Simulation summary

Formula	Symmetry	Theory	C<sub>abs</sub>/V of a small sphere in water (400–700 nm) [μm²/μm³]	C<sub>abs</sub>/V of a small sphere in water (700–1350 nm) [μm²/μm³]
Ca<sub>5</sub>Pd<sub>6</sub>Sn<sub>6</sub>	Im-3m, #229	DFT (r2SCAN)	19	8.0
Zr<sub>2</sub>Rh<sub>5</sub>Pt	Pbam, #55	DFT (r2SCAN)	9.8	4.0
In3Ga2Bi2	C2/m	r2SCAN+rVV10	8.4	2.5
Ni2RhPtSi2	P4mm	DFT (r2SCAN)	12	4.1
RuRhZnSb	F-43m, #216	DFT (r2SCAN)	15	5.7
BaCaCuGe2Si	Fmmm	DFT (r2SCAN)	11	5.1
Ni<sub>6</sub>RhZn	Fmmm, #69	DFT (r2SCAN)	14	3.2
Au2InAl	R-3m	DFT (r2SCAN)	11	2.2
YAu2Al3	P6/mmm	DFT (r2SCAN)	15	4.6